Formula  Symmetry  Functional  Remark  Result
TaNi6Ga  P4/mmm  DFT-r2SCAN  -  cell volume V (Z = 1) 92.21 Å³; volume per atom 11.53 Å³
TiMg  P-6m2  DFT-PBE  -  cell volume V (Z = 1) 38.53 Å³
Cd2InSbO6  R3  DFT-r2SCAN  -  cell volume V (hexagonal axes) 377.7 Å³; number of atoms in the cell 30
Mg2CdZn3Te6  P3m1  r2SCAN+D4  -  cell volume V (12 atoms) 371.3 Å³
BaSr2O3  C2/c  r2SCAN+D4  -  cell volume V (Z = 4) 441.9 Å³
TaRuSb  F-43m  r2SCAN+rVV10  -  cell volume V 231.1 Å³; number of atoms in the cell 12; volume per atom 19.26 Å³
CaTa2O6 (calcium metatantalate)  C2/m  DFT-PBEsol  doubtful  cell volume V (Z = 2) 245.8 Å³; volume per atom 13.66 Å³
Cs2NaCl3  P63/mmc  r2SCAN+rVV10  -  cell volume V 455.2 Å³; number of atoms in the cell 12
CdZnW2O8  P2  DFT-PBE  -  cell volume V 148.1 Å³; number of formula units Z 1
PbSnSSe  P4/mmm  MACE-MPA-0 (machine-learned potential)  -  cell volume V (Z = 1) 110.7 Å³
CdHgSSe  R3m  DFT-PBE  -  cell volume V (hexagonal axes) 339.6 Å³; number of atoms in the cell 12
Pd7Pt2  P-31m  DFT-r2SCAN  -  cell volume V 135.3 Å³; number of atoms in the cell 9